## rhombohedral GaZn3Mg4 (R-3m, No. 166)
DFT-r2SCAN results
permittivity at 633 nm (ε1): -26
permittivity at 633 nm (ε2): 7.7